At the DFT (r2SCAN) level, WRhPt4 (Pmmm) shows a bulk modulus B0 of 286 GPa. At the DFT (r2SCAN) level, YScZn (P4/nmm, tetragonal) shows a bulk modulus B0 of 60 GPa. According to DFT (r2SCAN), Sr₂DyCu₂GaO₇ (Ima2, orthorhombic) has a bulk modulus B0 of 127 GPa. According to DFT (r2SCAN), Th2ZrN4 (Pbam) has a bulk modulus B0 of 185 GPa.